| Crystal | Space group | Method | Result |
|---|---|---|---|
| Fe-Co-Ir compound FeCo₂Ir | P4/mmm | r²SCAN | convex hull distance ΔE_hull 86 meV/atom; E_coh 5.34 eV per atom; DOS at the Fermi level 0.70 per eV per atom; band-structure Sommerfeld coefficient γ_band 6.60 mJ/(mol K²); ρ 12.35 g/cc; formation energy E_f calculated with spin–orbit coupling (SOC) -0.029 eV per atom |
| Ni-Cu compound Ni₂Cu | I4/mmm | r²SCAN | convex hull distance ΔE_hull 43 meV/atom; E_coh 4.36 eV per atom; DOS at the Fermi level 0.68 per eV per atom; band-structure Sommerfeld coefficient γ_band 4.77 mJ/(mol K²); ρ 9.26 g/cc |
| Fe-Pd-Bi compound FePd₉Bi₂ | P4/mmm | r²SCAN | convex hull distance ΔE_hull 13 meV/atom; E_coh 4.04 eV per atom; DOS at the Fermi level 0.44 per eV per atom; band-structure Sommerfeld coefficient γ_band 12.6 mJ/(mol K²); ρ 12.17 g/cc; formation energy E_f calculated with spin–orbit coupling (SOC) -0.164 eV per atom |
| La6CoBi2 | Amm2 | r2SCAN+rVV10 | convex hull distance ΔE_hull 58 meV/atom; E_coh 4.52 eV per atom; DOS at the Fermi level 0.62 per eV per atom; band-structure Sommerfeld coefficient γ_band 13.14 mJ/(mol K²); ρ 7.57 g/cc; formation energy E_f calculated with spin–orbit coupling (SOC) -0.571 eV per atom |